Calculated properties

ErPt4In (F-43m, #216)
functional: DFT (r2SCAN)
rigidity modulus: 60.4 GPa
Young's modulus: 163 GPa
Poisson's coefficient ν: 0.35
mass per unit volume: 16.3 g/cm³
K: 183 GPa
elastic anisotropy (universal index): 0.59